{"formula": "MAX-phase Zr2InN", "xc": "anisotropic Eliashberg theory in r2SCAN", "superconducting temperature by anisotropic Eliashberg theory in r2SCAN [K]": 0.6}